First-principles data

crystal  symmetry  theory  result
Sc2IrZn16  R3m  DFT-r2SCAN  E_hull 42 meV per atom; E_coh per atom 2.28 eV per atom; N(EF) 0.40 per eV per atom; band value of the electronic specific heat coefficient 17.9 mJ/(mol K²); density 7.80 g cm⁻³; SOC-corrected formation energy -0.238 eV per atom
LaFe2Ni3  P6/mmm  DFT-r2SCAN  E_hull 52 meV per atom; E_coh per atom 4.67 eV per atom; N(EF) 0.42 per eV per atom; band value of the electronic specific heat coefficient 6.00 mJ/(mol K²); density 7.94 g cm⁻³